DFT results

Crystal & Space group & Theory & Result \\
\hline
K3NaFeCl6 & C2/c & r²SCAN+U+rVV10 & Curie-Weiss temperature θCW -1.9 K \\
YSc2Se3 & P-3m1 & DFT-r2SCAN & electronic density of states near the Fermi level (within about 0.2 eV) 0.562 states/eV per atom \\
MgPd2 & C2/m & DFT-r2SCAN & elastic shear modulus 41.9 GPa; modulus of elasticity 113 GPa; Poisson ratio 0.35; density 8.54 g/cm³; bulk modulus 128 GPa; A^U 3.5 \\
LaCuO3 & P4/mbm & DFT-HSE06 & calculated min. direct gap 2.27 eV \\